{"compound": "Er2CdS4", "space_group": "Fd-3m", "method": "r2SCAN", "cell volume [Å³]": 1388, "number of formula units Z": 8}